DFT results

CuMnPt [Pmm2] / DFT-r2SCAN (remark: the magnetic order is undecided) / largest atomic moment 4.02 μB / magnetisation 0.00 T / size of the spin polarisation at Fermi level 0.00 % / lead of parallel spins over the best other order -180 meV per magnetic atom
Ge$_4$Mn$_4$Zr$_3$ [Immm] / DFT-r2SCAN / largest atomic moment 3.29 μB / magnetisation 0.00 T / size of the spin polarisation at Fermi level 0.00 % / lead of parallel spins over the best other order -79 meV per magnetic atom
CaNi2Fe(PO4)3 [Imma] / r2SCAN+U / shear modulus 66 GPa / Young's modulus 167 GPa
ilmenite-type LiNbO$_3$ [R$\bar{3}$], Li antisite on the Nb site (LiNb) / r2SCAN with HSE06 band edges (remark: further charges may be stable) / zero phonon line (electron capture at charge 0) 3.27 eV / classical barrier to nonradiative capture (electron capture at charge 0) 0.02 eV
OSr$_2$Te [P4/nmm], electron transport / r2SCAN + SOC / Seebeck coefficient at 300 K (doping 1e+18 per cm³) -385 μV/K / Seebeck coefficient at 300 K (doping 1e+19 per cm³) -196 μV/K / Seebeck coefficient at 300 K (doping 1e+20 per cm³) -61 μV/K
CaCrO$_4$ [I4$_1$/amd], Y-for-Ca substitution (YCa), under the most favorable growth conditions for the defect / r2SCAN with HSE06 band edges (remark: further charges may be stable; Its formation energy is below zero at every Fermi level, so either the crystal takes up this defect in bulk, or a competing phase that would limit it isn't listed) / formation energy with Fermi level in mid gap -0.98 eV
Sn3As4 [C2/m] / r2SCAN+rVV10 / permittivity at 633 nm (ε1) 0.40 / permittivity at 633 nm (ε2) 23
AlLiRh$_2$ [Fm$\bar{3}$m] / DFT-PBEsol / formation energy -0.62 eV/atom
BrLuO [P4/nmm] / r2SCAN+rVV10 / energy above hull 13 meV/atom / cohesive energy 6.15 eV/atom / density 7.74 g/cm³
antiperovskite BiMg$_3$N, C-for-N substitution (CN) / r2SCAN with HSE06 band edges / transition level above valence band (0/-1) 0.06 eV / transition level below conduction band (0/-1) 1.20 eV
Ba$_2$Ga$_3$Pt [Pmm2] / DFT-r2SCAN / formation energy -0.68 eV/atom
MgMoS4 [P2/c] / r2SCAN+rVV10 / density of states within about 0.4 eV of the Fermi level 0.191 states/eV per atom
FeNb2S6 [Cm], +1.6% uniaxial strain along [010] / rVV10 / energy relative to the unstrained cell 1.916 meV/atom / uniaxial stress, positive in tension 2.024 GPa
orthorhombic GeNi / DFT-r2SCAN / bulk modulus 149 GPa
CoPt$_8$ [I4/mmm], external pressure of 10 GPa / DFT-PBEsol / lowest optical phonon at the zone centre (negative if imaginary) 100.5 cm⁻¹
Sb$_2$Th [P4/nmm] / r2SCAN+rVV10 / band centre from the Fermi level (filled shells, Sb 5p) -2.33 eV
B$_4$MgNi [Pbam] / DFT-r2SCAN / colour CIELAB (L*) 70 / colour CIELAB (a*) 0.00 / colour CIELAB (b*) -1 / colour CIELAB (C*) 1
Al$_4$NiO$_8$Zn [R3m], T/K = 300 / r2SCAN+U / lattice thermal conductivity 5.3 W/(m K) / isotopically pure lattice thermal conductivity 5.3 W/(m K) / lattice thermal conductivity in 100 nm grains 4.4 W/(m K) / lattice thermal diffusivity 1.8 mm²/s / isochoric heat capacity 3.00 MJ/(m³ K) / heat capacity weighted anharmonic linewidth percent of frequency 2.4
SrBi5O9 [P1] / r2SCAN+rVV10 / elastic constant (C44) 22.2 GPa / elastic constant (C55) 22.0 GPa / elastic constant (C66) 20.0 GPa / elastic constant (C14) 2.8 GPa / elastic constant (C15) -0.7 GPa / elastic constant (C16) 2.3 GPa
HgI$_6$Tl$_4$ [P4/mnc] / r2SCAN+rVV10 / mean Bader basin volume (Tl) 30.8 Å³ / mean Bader basin volume (Hg) 23.9 Å³ / mean Bader basin volume (I) 42.8 Å³
AlSb [P4$_2$/mnm], -0.5% [110] uniaxial strain / LC-ωPBE / computed smallest direct gap 5.416 eV / energy relative to the unstrained cell 0.324 meV/atom / uniaxial stress, positive in tension -0.300 GPa; vs experiment: unstrained AlSb (zincblende, F-43m): smallest direct gap 2.3 eV (0 K, at zone centre)
DyGaO3 [Pnma] / DFT-r2SCAN / rms displacement at 298 K (Dy, a) 0.060 Å / rms displacement at 298 K (Dy, b) 0.066 Å / rms displacement at 298 K (Dy, c) 0.066 Å / rms displacement at 298 K (Ga, a) 0.060 Å / rms displacement at 298 K (Ga, b) 0.057 Å / rms displacement at 298 K (Ga, c) 0.059 Å
B2 RuTi [Pm$\bar{3}$m], (221) surface / DFT-r2SCAN / surface energy 3.07 J/m2
Ag$_2$Ca$_5$Ga [I4/mcm], (110) surface, outermost layer half a plane of Ca$_4$Ag$_2$, subsurface Ag / DFT-r2SCAN / work function 2.61 eV
Cr$_{13}$V$_3$ [Amm2] / DFT-r2SCAN / states at the Fermi level 0.55 per eV per atom
Al$_4$Ni$_{15}$Sn [P4/mmm] / DFT-r2SCAN / field gradient Vzz (Sn) 2.74 ×10²¹ V/m² / field gradient's asymmetry (Sn) 0.00
Mg6Cu16Si7-type Ge$_7$Ni$_{16}$Zr$_6$ / DFT-r2SCAN / field gradient Vzz (Zr) 4.51 ×10²¹ V/m² / field gradient's asymmetry (Zr) 0.00 / quadrupole coupling size (Zr) 19.2 MHz / highest NQR line (Zr) 5.76 MHz
H$_3$NO$_4$ [Pna2$_1$] / r2SCAN+rVV10 shifted to the HSE06 gap / refractive index at 589 nm (along a) 1.45 / refractive index at 589 nm (along b) 1.65 / refractive index at 589 nm (along c) 1.71
AtC$_2$Ca$_2$ [C2/c] / DFT-HSE06 / computed band gap 0.00 eV
L10 FeNi / PBEsol+SOC / net magnetic moment 1.57 μB/atom; vs experiment: Fe0.5Ni0.5 (alloy, Fm-3m): saturation moment per atom 1.56 μB (single crystal, 300 K, disordered, volume magnetization)
Mo$_2$O$_8$Zr [Pmn2$_1$] / DFT-r2SCAN / elastic constant (C11) 117 GPa / elastic constant (C12) 49.3 GPa / elastic constant (C13) 41.5 GPa / elastic constant (C22) 68.4 GPa / elastic constant (C23) 39.9 GPa / elastic constant (C33) 115 GPa
Cd$_2$Ge$_2$NSb$_3$ [C2] / DFT-r2SCAN / bulk modulus 58 GPa